First-principles data

We ran r²SCAN+rVV10 on U(C2O4)2·2H2O [C2/c] and found that its E_VBM − E_VBM(opposite spin) is 1.73 eV and its E_CBM(opposite spin) − E_CBM is 0.94 eV.

When I_i in hafnium(IV) iodide [C2/c] is calculated with r²SCAN+rVV10 with HSE06 band edges, the zero-phonon energy for electron capture at a centre of charge 0 is 1.51 eV, the relaxation energy E_rel (electron capture, initial charge 0) is 0.44 eV, the mean phonon energy ħω for electron capture at q = 0 is 16 meV, the lower bound on the HR factor for electron capture at charge 0 is 27.5, the classical barrier for nonradiative electron capture in the 0 charge state is 0.66 eV and the emission maximum assuming radiative electron capture by a center of charge 0 is 1.07 eV.

We ran r²SCAN+U on sigma-nickel diphosphate [P21/c] (at 600 K) and found that its lattice contribution to the thermal conductivity parallel to a is 2.1 W/m·K, its LTC along the b-axis is 2.2 W/m·K and its lattice part of the thermal conductivity along c is 1.9 W/m·K.

When A15 Ti3Pt (-1% biaxial strain in the (111) plane) is calculated with PBEsol, the frequency of the lowest Γ-point optical mode (negative values denote imaginary frequencies) is 117.1 cm^-1.

When the lanthanum copper titanium oxide La2CuTiO6 [P21/c] is calculated with r2SCAN, the hole effective mass along [100] is 0.81 m0 and the effective mass of holes in the b direction is 0.98 m0.

When Tb3CuSiS7 [P63] is calculated with r2SCAN, the minimum silicon–sulfur bond distance d_min is 2.10 Å, the minimum copper–sulfur bond distance d_min is 2.23 Å and the minimum terbium–sulfur bond distance d_min is 2.77 Å.

When ZnO (10-10) contacted by ScH2 is calculated with r²SCAN with HSE06 band edges (remark: this method failed its lab check), the electron injection barrier is -0.02 eV and the hole injection barrier is 2.52 eV.

We ran r²SCAN + spin-orbit coupling on TiFePtZn intermetallic [F-43m] and found that its magnetocrystalline anisotropy energy per unit volume is -4.46 MJ/m³ and its magnetocrystalline anisotropy energy is -1.6 meV per magnetic atom.

We ran r²SCAN+rVV10 on the lithium magnesium arsenide Li2MgAs2 [P4/mbm] and found that its O2 uptake by weight in the first reaction step is 8.5 %.

We ran r2SCAN on V_Au^0 in AuAg4Ga intermetallic [Amm2] (36-atom cell) and found that its density of states within about 0.4 eV of the Fermi energy is 0.264 states/eV per atom.

We ran r²SCAN+rVV10 on K2CaCdP2 [Ibam] and found that its distance to the convex hull is 0.0 meV/atom, its E_coh is 2.82 eV atom⁻¹ and its density is 2.91 g/cm^3.

We ran r2SCAN on Ba3Al2Sn3 intermetallic [Cmcm] and found that its free-carrier plasma frequency is 1.64 eV, its RMS Fermi velocity is 3.66 ×10⁵ m/s, its product of resistivity and mean free path is 70.0 ×10⁻¹⁶ Ω m², its minimum plasma frequency is 1.08 eV, its largest principal value of ωp is 2.21 eV and its electrical resistivity times electron mean free path (ρ·λ) for transport along the best axis is 39.3 ×10⁻¹⁶ Ω m².

When C13H14AgF3N2O5S [P-1] is calculated with r²SCAN+rVV10, the E_form is -0.44 eV atom⁻¹.

When La3NdO4Se3 [Amm2] is calculated with r²SCAN shifted to the HSE06 gap (remark: 4f levels left out), the calculated onset–gap separation (E_onset − E_gap) is 0.06 eV, the E_onset (direct absorption, α = 10/μm) is 2.42 eV, the α_dir(589 nm) is 0.00 per μm and the ideal solar cell efficiency for a 0.5 μm thick absorber with direct absorption only is 15.3 %.

When ZrRuB4 [Pbam] is calculated with r2SCAN, the unsigned quadrupole coupling constant (QCC) of Ru is 9.42 MHz and the Ru NQR frequency ν_NQR (highest line) is 2.80 MHz.

We ran r2SCAN on the titanium rhodium nitride Ti3RhN [Pm-3m] and found that its electric field gradient (EFG) Vzz at titanium nuclei is -7.86 ×10²¹ V/m², its (Vxx − Vyy)/Vzz at the Ti site is 0.00, its unsigned quadrupole coupling constant (QCC) of Ti is 46.9 MHz, its Ti NQR frequency ν_NQR (highest line) is 10.1 MHz, its electric field gradient (EFG) Vzz at rhodium nuclei is 0.00 ×10²¹ V/m² and its electric field gradient (EFG) Vzz at nitrogen nuclei is 0.00 ×10²¹ V/m².